DFT results

Calculations on Al1 Ba1 Cu1 Pd1 (space group R3m) with r2SCAN (remark: metallic, and in good metals electrons carry most of the heat) yield a K/μ of 2.73, a speed of longitudinal sound waves of 3.80 km s⁻¹, a transverse wave speed c_T of 1.88 km s⁻¹, an average sound speed v_avg of 2.11 km s⁻¹, a T_Debye of 219 K and a lower limit of lattice thermal conductivity of 0.51 W/m-K.
With r2SCAN, we obtain for Fe1 Nb1 Ni1 Rh1 (space group Pmmm) (remark: metallic, and in good metals electrons carry most of the heat) a K/μ of 1.97, a speed of longitudinal sound waves of 6.10 km s⁻¹, a transverse wave speed c_T of 3.35 km s⁻¹, an average sound speed v_avg of 3.74 km s⁻¹, a T_Debye of 470 K and a lower limit of lattice thermal conductivity of 1.3 W/m-K.
Calculations on Ga4 Pd13 Y6 (space group Im3̄m) with r2SCAN (remark: metallic, and in good metals electrons carry most of the heat) yield a K/μ of 2.76, a speed of longitudinal sound waves of 4.65 km s⁻¹, a transverse wave speed c_T of 2.30 km s⁻¹, an average sound speed v_avg of 2.58 km s⁻¹, a T_Debye of 290 K and a lower limit of lattice thermal conductivity of 0.73 W/m-K.
Calculations on Ba6Y2Fe4O15 (space group P2/c) with r2SCAN+U yield a K/μ of 2.05, a speed of longitudinal sound waves of 5.30 km s⁻¹, a transverse wave speed c_T of 2.88 km s⁻¹, an average sound speed v_avg of 3.21 km s⁻¹, a T_Debye of 376 K and a lower limit of lattice thermal conductivity of 0.95 W/m-K.
With r2SCAN+rVV10, we obtain for C₁₁H₁₉ClNNbOSi (space group P1̄) a K/μ of 1.63, a speed of longitudinal sound waves of 3.44 km s⁻¹, a transverse wave speed c_T of 2.00 km s⁻¹, an average sound speed v_avg of 2.22 km s⁻¹, a T_Debye of 307 K and a lower limit of lattice thermal conductivity of 0.90 W/m-K.
With r2SCAN, we obtain for Cs1 F7 Tl2 (space group Cmmm) a K/μ of 2.58, a speed of longitudinal sound waves of 3.90 km s⁻¹, a transverse wave speed c_T of 1.97 km s⁻¹, an average sound speed v_avg of 2.21 km s⁻¹, a T_Debye of 254 K and a lower limit of lattice thermal conductivity of 0.65 W/m-K.
Calculations on C₄H₇N₂O₃PZn (space group P2₁2₁2₁) with r2SCAN+rVV10 yield a K/μ of 2.25, a speed of longitudinal sound waves of 3.89 km s⁻¹, a transverse wave speed c_T of 2.06 km s⁻¹, an average sound speed v_avg of 2.30 km s⁻¹, a T_Debye of 320 K and a lower limit of lattice thermal conductivity of 0.97 W/m-K.
With r2SCAN, we obtain for Au1 In1 La6 (space group I4/mmm) (remark: metallic, and in good metals electrons carry most of the heat) a K/μ of 2.38, a speed of longitudinal sound waves of 2.87 km s⁻¹, a transverse wave speed c_T of 1.49 km s⁻¹, an average sound speed v_avg of 1.67 km s⁻¹, a T_Debye of 156 K and a lower limit of lattice thermal conductivity of 0.32 W/m-K.
With r2SCAN, we obtain for Au1 Fe2 Pt1 (space group Pmmm) (remark: metallic, and in good metals electrons carry most of the heat) a K/μ of 2.33, a speed of longitudinal sound waves of 4.41 km s⁻¹, a transverse wave speed c_T of 2.30 km s⁻¹, an average sound speed v_avg of 2.58 km s⁻¹, a T_Debye of 315 K and a lower limit of lattice thermal conductivity of 0.85 W/m-K.
With r2SCAN, we obtain for Ti2AuZn2 (space group P4/mbm) (remark: metallic, and in good metals electrons carry most of the heat) a K/μ of 1.80, a speed of longitudinal sound waves of 4.95 km s⁻¹, a transverse wave speed c_T of 2.79 km s⁻¹, an average sound speed v_avg of 3.11 km s⁻¹, a T_Debye of 369 K and a lower limit of lattice thermal conductivity of 0.93 W/m-K.
Calculations on NbOCl₃ (niobium oxide trichloride) (space group P4̄2₁m) with r2SCAN+rVV10 yield a K/μ of 1.50, a speed of longitudinal sound waves of 3.26 km s⁻¹, a transverse wave speed c_T of 1.94 km s⁻¹, an average sound speed v_avg of 2.14 km s⁻¹, a T_Debye of 225 K and a lower limit of lattice thermal conductivity of 0.49 W/m-K.
Calculations on Ir3 Mn1 Rh1 (space group Cm) with r2SCAN (remark: metallic, and in good metals electrons carry most of the heat) yield a K/μ of 1.63, a speed of longitudinal sound waves of 5.39 km s⁻¹, a transverse wave speed c_T of 3.13 km s⁻¹, an average sound speed v_avg of 3.47 km s⁻¹, a T_Debye of 429 K and a lower limit of lattice thermal conductivity of 1.1 W/m-K.
Calculations on Cu2 Ga5 Y1 (space group Immm) with r2SCAN (remark: metallic, and in good metals electrons carry most of the heat) yield a K/μ of 2.07, a speed of longitudinal sound waves of 4.69 km s⁻¹, a transverse wave speed c_T of 2.54 km s⁻¹, an average sound speed v_avg of 2.84 km s⁻¹, a T_Debye of 331 K and a lower limit of lattice thermal conductivity of 0.84 W/m-K.
Calculations on Ge2 Ni1 Rh1 Y1 (space group P4/nmm) with r2SCAN (remark: metallic, and in good metals electrons carry most of the heat) yield a K/μ of 2.02, a speed of longitudinal sound waves of 5.48 km s⁻¹, a transverse wave speed c_T of 2.99 km s⁻¹, an average sound speed v_avg of 3.33 km s⁻¹, a T_Debye of 390 K and a lower limit of lattice thermal conductivity of 0.99 W/m-K.
Calculations on Cu2 I3 Rb1 (space group Cmcm) with r2SCAN+rVV10 yield a K/μ of 2.11, a speed of longitudinal sound waves of 2.41 km s⁻¹, a transverse wave speed c_T of 1.30 km s⁻¹, an average sound speed v_avg of 1.45 km s⁻¹, a T_Debye of 134 K and a lower limit of lattice thermal conductivity of 0.27 W/m-K.
Calculations on Co1 Sc2 Si3 (space group Cm) with r2SCAN (remark: metallic, and in good metals electrons carry most of the heat) yield a K/μ of 1.77, a speed of longitudinal sound waves of 7.06 km s⁻¹, a transverse wave speed c_T of 4.00 km s⁻¹, an average sound speed v_avg of 4.45 km s⁻¹, a T_Debye of 534 K and a lower limit of lattice thermal conductivity of 1.4 W/m-K.